Computed values

Crystal & Space group & Method & Cell volume [Å³] & Number of formula units Z \\
\hline
GeO$_{2}$ & P6$_{3}$/mmc & r2SCAN & 249.2 & 4 \\
SnAl$_{2}$O$_{5}$ & P$\bar{1}$ & PBE & 351.9 & 4 \\